Calculated properties

r2SCAN+rVV10 run on SiB2O5 [C2221] finished: formation enthalpy = -2.71 eV per atom